{"compound": "NbCrGaC", "space_group": "P-3m1", "method": "r2SCAN", "mean spins with what they induce (Cr) [μB]": 2.22}
{"compound": "Zr2Co2Ag", "space_group": "P4/mbm", "method": "r2SCAN", "mean spins with what they induce (Co) [μB]": 0.84}